Calculations on LaPdBi [F-43m] with r²SCAN+rVV10 and r²SCAN yield an averaged LO-phonon energy E_LO of 17 meV. With r²SCAN+rVV10 and r²SCAN, we obtain for CsCl-type SrTe [Pm-3m] an averaged LO-phonon energy E_LO of 19 meV. Calculations on Lu2 O5 Ti1 [Pnma] with r2SCAN yield an averaged LO-phonon energy E_LO of 72 meV. Calculations on Ga5 La3 O12 [Ia-3d] with r2SCAN yield an averaged LO-phonon energy E_LO of 67 meV. With r²SCAN+rVV10 and r²SCAN, we obtain for As3 Ga5 Se3 [Pmm2] an averaged LO-phonon energy E_LO of 27 meV. Calculations on ordered In0.75Al0.25P [P-43m] with r2SCAN yield an averaged LO-phonon energy E_LO of 44 meV. With r²SCAN+rVV10 and r²SCAN, we obtain for Ba2 Ga1 S5 Y1 [Cmc21] an averaged LO-phonon energy E_LO of 31 meV. With r2SCAN, we obtain for Al1 Mg1 O4 Sc1 [R3m] an averaged LO-phonon energy E_LO of 84 meV.